* I2Te2Zn3 in P-4m2: r2SCAN+D4 absolute VBM offset between spin channels 0.00 eV
* ClIn3Mg2Sb4 in I-4m2: a calculation of effective masses (r2SCAN on HSE06's structure, without spin-orbit coupling) absolute VBM offset between spin channels 0.00 eV, r2SCAN mean effective mass m* of the heavier carrier type 1.02 m₀